rhombohedral barium orthovanadate (Ba3V2O8) in R-3m / BLYP / volume of the unit cell (hexagonal axes, 39 atoms) 663.4 Å³ / volume per atom 17.01 Å³